{"compound": "rock-salt ScSe", "space_group": "Fm-3m", "method": "linear response in LDA", "largest Stoner factor": 0.42}